Computed values

## MnPd6Cu3 [P21/m]
r²SCAN results
magnetization M: 0.0 μB per atom